1. C2HK5N4 (No. 130): r2SCAN+rVV10 energy above hull (E_hull) 0.0 meV atom⁻¹, energy of cohesion 4.05 eV atom⁻¹, theoretical density 2.09 g/cc